Compound; Space group; Theory; Result
lithium titanyl arsenate (LiTiO(AsO4)); Pnma, orthorhombic; r²SCAN+rVV10; "volume of the conventional unit cell (32 atoms) 364.5 Å³; volume per atom 11.39 Å³"
Hf3MoS4Te2Se2; Cm, monoclinic; r2SCAN; volume of the conventional unit cell (24 atoms) 594.0 Å³
Hf2CoGeSi3; Cmcm, orthorhombic; PBE; "volume of the conventional unit cell 443.2 Å³; number of atoms in the cell 28"
Cd2HgS2Se; Cm, monoclinic; HSE06; "volume of the conventional unit cell (Z = 2) 321.1 Å³; volume per atom 26.76 Å³"
ferric oxide (Fe2O3); P-1, triclinic; r²SCAN+U; "volume of the conventional unit cell 219.4 Å³; number of atoms in the cell 20"
NbS2; P-3m1; GFN1-xTB (tight binding); volume of the conventional unit cell (3 atoms) 45.96 Å³
Zr3O (zirconium oxide); R-3c, rhombohedral; PBE; volume of the conventional unit cell (hexagonal axes, Z = 6) 435.4 Å³
TiNbN2 (titanium niobium nitride); P4/mmm, tetragonal; PET-MAD-S 1.6 (machine-learned potential); volume of the conventional unit cell (Z = 1) 40.76 Å³
LiNiTe2; R-3m; SevenNet-l3i5 (machine-learned potential); "volume of the conventional unit cell (hexagonal axes) 264.1 Å³; number of atoms in the cell 12; volume per atom 22.01 Å³"
PtCu3; I4/mmm; r2SCAN; volume of the conventional unit cell (Z = 4) 200.6 Å³
Cu2BeSiS4; I-4, tetragonal; r2SCAN; "volume of the conventional unit cell 265.0 Å³; number of formula units Z 2"
AlB7N8; Cm, monoclinic; PBE+D3(BJ); "volume of the conventional unit cell 295.3 Å³; number of atoms in the cell 32"